Calculated properties

[N12] tetragonal LaAg₂AlPb (I4mm), I4mm order with 50% unlike pairs (remark: doubtful: it includes the strain energy of another functional's geometry): energy relative to the P4/mmm order = -15.01 meV/atom
[hybrid DFT (HSE06)] orthorhombic TaPt₆Pb (Cmmm), Cmmm order (remark: doubtful: it includes the strain energy of another functional's geometry): energy relative to the P4/mmm order = 61.60 meV/atom